Within r2SCAN, Ga₂InCo (Cmcm, #63) is found to have a ΔHf of -0.06 eV per atom.

MnFe₂ (C2/m, #12) was studied in PBEsol, where its ΔHf equals -0.02 eV per atom.

Within r2SCAN+rVV10, BiMgBaF (P4/nmm, #129) (T = 600 K) is found to have a lattice thermal conductivity κL of an individual 100 nm crystallite along the a axis of 1.6 W/mK, a b-axis lattice thermal conductivity of a single 100 nm grain of 1.6 W/mK and a lattice thermal conductivity κL of an individual 100 nm crystallite along the c axis of 1.1 W/mK.

AuNiLa (P2₁/c, #14) was studied in r2SCAN, where its ΔHf equals -0.57 eV per atom.

Within r2SCAN+rVV10, GaHgCl (P1̄, #2) is found to have an atomisation energy per atom of 2.20 eV per atom, a crystal density of 6.28 g/cm3 and a ΔHf (incl. SOC) of -0.513 eV per atom.

Within r2SCAN, InCuLa₂Se₅ (Pnma, #62) is found to have a calculated min. direct gap of 0.79 eV.

Within r2SCAN+rVV10, a film of WB₂ (101̄2) (P6₃/mmc) on PbS (100) (Fm3̄m) is found to have a shortest interatomic distance across the interface of 1.90 Å and an interface dipole Δ of 0.955 eV.

Pt₄Cu₃YO₁₂ (Im3̄, #204) was studied in HSE06, where its magnitude of the largest Cu magnetic moment within atomic spheres equals 0.69 Bohr magnetons and its magnitude of the largest Pt magnetic moment within atomic spheres equals 0.14 Bohr magnetons.

Within r2SCAN, TiZrGe₂N₅ (P2₁/m, #11) is found to have a V/N of 11.8 Å3/atom.

Within r2SCAN, CaAu₂S₄O₁₆ (C2/m, #12) (T = 600 K) is found to have a median group velocity of heat-carrying phonons along the direction of lowest thermal conductivity of 1.4 km s⁻¹ and a median τph (heat carriers, lowest-κ direction) of 2.8 ps.

Within HSE06, PdBa (P6₃/mmc, #194) is found to have a lowest zone-centre optic mode frequency (negative when imaginary) of 55.84 cm^-1.

Au₄GeO₄ (P4₂/n, #86) was studied in r2SCAN, where its compression modulus equals 85 GPa.